Q: What does r2SCAN meta-GGA give for HfCuSi [Pnma]?
A: The density is 9.98 g/cm³, the energy above competing phases is -37 meV/atom, the cohesive energy is 5.61 eV/atom and the states at Fermi level is 0.39 per eV per atom.